FeNi3 [C2/m] | DFT-r2SCAN | bulk modulus B_0 204 GPa
YLa2Ga3 [P4/mmm] | DFT-PBEsol | bulk modulus B_0 63 GPa